According to r²SCAN, Mn₂FeS₃ (#193) has a density of 4.44 g/cm3 and an E_coh of 4.18 eV/atom.
According to r²SCAN, CuWO₃ (#13) has a density of 7.32 g/cm3, a decomposition energy ΔE_d (compound minus competing phases) of 59 meV per atom, an E_coh of 5.87 eV/atom and a N(E_F) of 0.11 per eV per atom.
At the r2SCAN+rVV10 level, non-crystalline Si₀.₉₁Sr₀.₀₉O₀.₄₇N₀.₉₆ (remark: a learned potential made the glass) shows a density of 3.06 g/cm3.
According to r²SCAN, a-Ni₇₇Y₂₃ (at.%) (remark: a learned potential made the glass) has a density of 7.52 g/cm3.
According to r²SCAN, RuGaAl (#107) has a density of 7.95 g/cm3, a decomposition energy ΔE_d (compound minus competing phases) of 31 meV per atom, an E_coh of 4.82 eV/atom and a N(E_F) of 0.06 per eV per atom.
At the r²SCAN level, a-Co₈₂Zr₇B₆P₅ (at.%) (remark: a learned potential made the glass; some cells are partly ordered) shows a density of 8.33 g/cm3.
According to r2SCAN+rVV10, Cu₃Sn₂O₅ (#1) has a density of 7.33 g/cm3, a decomposition energy ΔE_d (compound minus competing phases) of 54 meV per atom, an E_coh of 4.64 eV/atom and a N(E_F) of 0.09 per eV per atom.
At the r²SCAN level, TiV₃Al₂C₂ (#156) shows a density of 4.72 g/cm3, a decomposition energy ΔE_d (compound minus competing phases) of 5 meV per atom, an E_coh of 5.77 eV/atom and a N(E_F) of 0.52 per eV per atom.